r²SCAN gives AlZn2Ca6 (Immm) a modulus of rigidity (G) of 15.4 GPa, an E-modulus of 38.9 GPa, a Poisson's ratio σ of 0.27, a density ρ of 2.38 g/cm³, a B of 28.0 GPa and a universal anisotropy index (5G_V/G_R + K_V/K_R − 6) of 0.17.
r²SCAN gives IrRhRuV (Pmmm) a C_abs/V of a small sphere in water (400–700 nm) of 5.7 μm²/μm³ and a C_abs/V of a small sphere in water (700–1350 nm) of 2.3 μm²/μm³.
r²SCAN+U gives Mn2Sr2BaSi4O14 (C2) (T = 600 K) a lattice thermal conductivity along the a axis within a single 100 nm grain of 1.6 W/(m·K), a lattice thermal conductivity along the b axis within a single 100 nm grain of 1.7 W/(m·K) and a single-grain lattice thermal conductivity κ_l (c axis, 100 nm grain) of 1.8 W/(m·K).
HSE gives CuBaBSe3 (C2/m) a computed energy band gap of 1.78 eV.
GGA-PBEsol predicts that Ba2Zn4Bi3P (C222) (-1.5% biaxial strain in the (001) plane) has a frequency of the lowest Γ-point optical mode (negative values denote imaginary frequencies) of 45.76 cm^-1.
PET-MAD-S 1.6+D3(BJ) (machine-learned potential) predicts that Cd2MgS2Se (Imm2) (P = 1 GPa) has a frequency of the lowest Γ-point optical mode (negative values denote imaginary frequencies) of 45.83 cm^-1.
r²SCAN+rVV10 gives PaY3Tl3S8 (R-3m) a NN Pa–S separation of 2.74 Å, a NN Y–S separation of 2.74 Å and a NN Tl–S separation of 3.22 Å.
r²SCAN gives KPH4 (Cmcm) a conduction-band effective mass of 0.75 m_e.
r²SCAN predicts that Ga2ZnFeBa (P4/mmm) has a zz component of the Ba electric-field-gradient tensor in its principal axis system of 0.78 ×10²¹ V/m², an EFG asymmetry parameter η at the Ba site of 0.00, an unsigned quadrupole coupling constant (QCC) of Ba of 4.45 MHz, a highest ν_NQR(Ba) of 2.23 MHz, a zz component of the Fe electric-field-gradient tensor in its principal axis system of -1.55 ×10²¹ V/m² and an EFG asymmetry parameter η at the Fe site of 0.00.
r²SCAN predicts that the (111) surface plane of GaPtPdSc (F-43m) (outermost layer Sc, subsurface Pt) has an E_vac − E_F of 2.66 eV.
r²SCAN gives Ga2Fe3 (R-3m) a largest atomic magnetic moment of 2.42 μB, a saturation magnetisation μ_0M_s of 1.11 T, a Fermi-level spin polarization magnitude of 35 % and a ferromagnetic stabilization energy relative to the lowest competing magnetic order of 13 meV per magnetic atom.
r²SCAN+SOC gives CrSr3N3 (P63/m) (remark: The undoped crystal's own electrons and holes change the coefficient by 10 μV/K or more up to 10²⁰ per cm³ at 300 K, up to 10²¹ at 600 K and up to 10²¹ at 900 K, and the second set's often at heavier doping and lower temperature too. Those values, of which some even have their sign reversed, hang on the overlap, and on giving electrons and holes the same relaxation time. r2SCAN can close a real gap. HSE06 gives these bands no gap) an intrinsic S_aa(300 K) of -14 μV K⁻¹, an intrinsic S_aa(600 K) of -25 μV K⁻¹, an intrinsic S_aa(900 K) of -33 μV K⁻¹, an undoped c-axis Seebeck coefficient at 300 K of -4 μV K⁻¹, an undoped c-axis Seebeck coefficient at 600 K of -4 μV K⁻¹ and an undoped c-axis Seebeck coefficient at 900 K of -4 μV K⁻¹.
DFT-LDA gives Al4CdP4Te (R3m) (+2% uniaxial strain parallel to [11-20]) a strain energy per atom of 2.856 meV atom⁻¹ and a uniaxial normal stress (compression negative) of 2.018 GPa.
r²SCAN gives AlGaNP (P3m1) (using the GaAlNAs cell parameters) a frequency of the lowest Γ-point optical mode (negative values denote imaginary frequencies) of 79.71 cm^-1.
r²SCAN predicts that Zr2Mg (R-3m) has an electron–phonon coupling constant λ of 0.54, a partial λ of the lowest three phonon branches relative to λ_tot of 79 %, a superconducting critical temperature T_c of 1.3 K, an anisotropic T_c of 1.3 K, a McMillan T_c of 1.4 K and an Allen–Dynes T_c of 1.5 K.
HSE predicts that a neutral Rb vacancy in Rb2CdPb (Cmcm) (32-atom cell) has a computed widest band gap in the vicinity of the Fermi level of 0.207 eV and a maximum atom-resolved spin moment of 0.063 μB.